Formula  Space group  Case  observed  Method  Remark  Result
Bi₂Sb₂S₃  R-3m, rhombohedral  -  -  HSE  -  calculated SOC-corrected band gap 0.20 eV
KNiPaTe₃  P2₁/m, monoclinic  -  -  r²SCAN+rVV10  -  spontaneous magnetization 0.005 T; Fermi-level spin polarization 70 %
Nb₃TeI₄Cl₃  P3m1, trigonal  -  -  HSE  -  calculated E_g (direct) 1.57 eV; calculated SOC-corrected band gap 1.45 eV; calculated minimum direct band gap with spin-orbit coupling 1.54 eV
Cu2Ga2Se3Te  C2  +3.6% shear strain between [100] and [010]  -  GGA-PBEsol  -  lowest ω_opt(Γ) (< 0 if imaginary) 59.76 cm^-1
Pd₅ZnAl₆  P2/m, monoclinic  -  -  r²SCAN  -  ⟨V_Bader⟩(Pd) 22.4 Å3; ⟨V_Bader⟩(Zn) 16.4 Å3; ⟨V_Bader⟩(Al) 7.1 Å3
ordered CdSnAs₁.₅P₀.₅  C2, monoclinic  -  -  r²SCAN+rVV10  -  rms displacement of As along the a axis at 298 K 0.113 angstrom; root-mean-square displacement of arsenic atoms along b at 298 K 0.109 angstrom; rms thermal displacement of As atoms parallel to c at 298 K 0.108 angstrom; rms displacement of P along the a axis at 298 K 0.103 angstrom; root-mean-square displacement of phosphorus atoms along b at 298 K 0.107 angstrom; rms thermal displacement of P atoms parallel to c at 298 K 0.107 angstrom
Lu3Pd2Ga9  Immm  -  -  GGA-PBEsol  -  magnetic moment 0.00 μB per atom
K₃NbSe₄  Pnma, orthorhombic  N replacing Se, site 4c at 0.19 0.25 0.76, in the growth that favours it most  -  r²SCAN+rVV10 with HSE06 band edges  further charges may be stable  E_form at the VBM (q = +1) 2.63 eV; E_form at the VBM (q = 0) 2.12 eV; E_form at the VBM (q = -1) 3.06 eV
HfMnSb₂  P-3m1, trigonal  (10-10)-oriented surface, terminated by Sb over HfMn  -  r²SCAN  -  magnetic moment within the atomic spheres of the uppermost Mn atoms 4.15 Bohr magnetons
Y₃ScO₆  Cmc2₁, orthorhombic  (110)-oriented surface, terminated by O over YO, from the bulk band edges  -  HSE  -  valence band maximum below the vacuum level 6.09 eV
AgCuInGaTe4  I-4  -  -  HSE06+SOC  -  Seebeck coefficient S_a of the undoped material at 600 K -480 μV K⁻¹; Seebeck coefficient S_a of the undoped material at 900 K -309 μV K⁻¹; intrinsic S_cc(600 K) -451 μV K⁻¹; intrinsic S_cc(900 K) -266 μV K⁻¹
TiPt₂S₃Se₃  Cm, monoclinic  -  -  HSE06+D3(BJ)  -  calculated direct gap E_g,dir 1.250 eV
BaRuIrP₂  I-4m2, tetragonal  -  -  r²SCAN  -  perceptual lightness L* 71; color coordinate a* 3; b* value 9; metric chroma C*_ab 10
NF₃  R3m, rhombohedral  -  -  r²SCAN+rVV10  -  density ρ 2.07 g/cm3; formation energy with respect to competing phases 10 meV atom⁻¹; cohesive energy 2.39 eV per atom
V5IrPt4  P4/mmm  -  -  r²SCAN  -  product of resistivity and electron mean free path along the least favourable axis 18.9 ×10⁻¹⁶ Ω m²
Bi₃AsS₆  P2₁/m, monoclinic  -  -  r²SCAN+rVV10  -  in-plane electron effective mass 0.25 m₀; DOS effective mass m_d* of the conduction band 0.51 m₀; CB effective density of states at 300 K 9.2e+18 per cm³; energy difference between the first and second conduction bands 0.57 eV; hole effective mass m_h* 1.6 m₀; in-plane hole effective mass m*_h,∥ 1.4 m₀
chalcopyrite ZnSiAs2  I-42d  -  -  r²SCAN with independent particles and HSE06's gap, where absorption reaches 1 per μm  0.33 eV above the gap  photon energy at which the absorption coefficient reaches 1 μm⁻¹ 2.11 eV
PtSbSe  P213  121Sb Mössbauer spectrum  -  r²SCAN  -  Sb IS vs. InSb -1.79 mm/s; e²qQ for Sb -12.22 mm/s; electric field gradient V_zz at Sb 27.9 ×10²¹ V/m²; quadrupole asymmetry parameter for antimony 0.00
cristobalite-type BAsO₄  I-4, tetragonal  As on the B site  -  DD-RSH-CAM  further charges may be stable  (2+/0) CTL above the VBM 4.88 eV; (2+/0) CTL below the CBM 4.66 eV
BaAu₂F₈  I-4, tetragonal  -  -  r²SCAN  -  maximum Pockels coefficient r_max 1.28 pm/V; maximum n³r 5.49 pm/V; max. EO figure of merit n³r/ε_r (ε_r parallel to the field) 1.04 pm/V
α-Ba₂ZrF₈  -  -  -  r²SCAN  -  shear elastic modulus 27 GPa; Young's modulus of elasticity 71 GPa
Y₃SbO₇  Cmcm, orthorhombic  hole carriers  -  r²SCAN+SOC  -  Seebeck coefficient (1e+18 cm⁻³ doping, 300 K) 572 μV K⁻¹; Seebeck coefficient (1e+19 cm⁻³ doping, 300 K) 374 μV K⁻¹; Seebeck coefficient (1e+20 cm⁻³ doping, 300 K) 188 μV K⁻¹; Seebeck coefficient (1e+21 cm⁻³ doping, 300 K) 59 μV K⁻¹
CoNiB  Fdd2, orthorhombic  -  -  r²SCAN  -  free-carrier plasma frequency 2.86 eV; root mean square (RMS) electron velocity on the Fermi surface 2.25 ×10⁵ m/s; electrical resistivity times electron MFP 15.4 ×10⁻¹⁶ Ω m²; min. plasma freq. 2.65 eV; plasma frequency along the direction where it is highest 3.09 eV; product of bulk resistivity and mean free path (ρ_0λ) along the optimal axis 12.4 ×10⁻¹⁶ Ω m²
ordered ZnGe₀.₅Si₀.₅N₂  I-42m, tetragonal  hole carriers  -  HSE06+SOC  -  Seebeck coefficient (1e+18 cm⁻³ doping, 900 K) 802 μV K⁻¹; Seebeck coefficient (1e+19 cm⁻³ doping, 900 K) 603 μV K⁻¹; Seebeck coefficient (1e+20 cm⁻³ doping, 900 K) 406 μV K⁻¹; Seebeck coefficient (1e+21 cm⁻³ doping, 900 K) 214 μV K⁻¹
melt-quenched amorphous O₇₁.₄₃Ta₂₈.₅₇  -  F interstitial defect, mean over sites, Fermi level at the valence band's top, against F2 molecules  -  HSE  this method failed its lab check; a learned potential made the glass  formation energy E^f[X^q] at q = 0 -0.63 eV; formation energy E^f[X^q] at q = -1 0.34 eV
NH₄PO₂N₂H₄  P2₁/c, monoclinic  -  -  r²SCAN+rVV10  -  formation energy per atom -0.83 eV per atom
Nb₂V₃Ni  P6₃/mmc, hexagonal  -  -  r²SCAN  -  average Bader charge of Nb 0.56 e; average Bader charge of V 0.09 e; average Bader charge of Ni -1.37 e
HfTaC₂  R-3m, rhombohedral  (10-14)-oriented surface  -  r²SCAN  -  WF 3.46 eV
VPd₅  Cmmm, orthorhombic  -  -  r²SCAN  -  near-Fermi-level density of states (DOS, window half-width ≈ 0.2 eV) 0.976 states/eV per atom; spin polarization near the Fermi level 49.24 %; largest single-site spin moment (m_max) 1.647 Bohr magnetons
Li₃Hg₂Tl  P4/mmm, tetragonal  -  -  r²SCAN  -  unscreened Drude plasma energy 7.86 eV; lowest principal unscreened plasma frequency 7.03 eV; energy of the lowest plasmon mode 9.79 eV; plasmonic quality factor −ε_1/ε_2 at 633 nm 1.7; total solar absorptance of an opaque surface 16 %; daylight transmission at 10 nm thickness 28 %
CuInTe₂  I-42d, tetragonal  -  refractive index = 3.4 (chalcopyrite), electronic permittivity = 9.3  r²SCAN+rVV10 shifted to the HSE06 gap  -  n_∞ 3.20; high-frequency dielectric constant ε_∞ 10.3; refractive index at 589 nm 4.07; long-wavelength refractive-index anisotropy 0.084; optical birefringence at 589 nm 0.010; absorption threshold for vertical transitions at α = 1 μm⁻¹ 1.05 eV
Ru₂HfIn  P4/mmm, tetragonal  -  -  r²SCAN  -  atomic volume 16.5 Å^3/atom